Ca2AuBi [Fm-3m] by DFT-HSE06 -> computed E_g^SOC 0.19 eV
YCu₈Ag₃ [R3m] by DFT-r2SCAN -> ρ × λ (worst axis) 18.7 ×10⁻¹⁶ Ω m²